Within r2SCAN, Sr2Cu3Ge5 (Ibam) is found to have a K0 of 76 GPa.
Within r2SCAN, MgAl10O16 (Cm, No. 8) is found to have a K0 of 207 GPa.